r2SCAN gives Y15AuTi15MoO56 (R-3m) a magnetic moment per formula unit of 0.00 μB.